r2SCAN with HSE06 band edges predicts that substitutional F on the S site in CdGaAsS in R3m, No. 160 has an emission bandwidth at 300 K for hole capture by a center of charge -1 of 0.37 eV.
r2SCAN with HSE06 band edges predicts that N on O's site in epsilon-Ag2V4O11 in C2/m (site 4i at 0.32 0 0.36) (remark: further charges may be stable) has an emission bandwidth at 300 K for hole capture by a center of charge -1 of 0.38 eV.
r2SCAN with HSE06 band edges predicts that substitutional O on the P site in ZnSiAsP in Cc, No. 9 has an emission bandwidth at 300 K for hole capture by a center of charge -1 of 0.39 eV.
r2SCAN with HSE06 band edges predicts that substitutional O on the As site in Mg3As2 in Ia-3, No. 206 (Wyckoff position 24d at (0.27, 0, 0.25)) has an emission bandwidth at 300 K for hole capture by a center of charge 0 of 0.44 eV.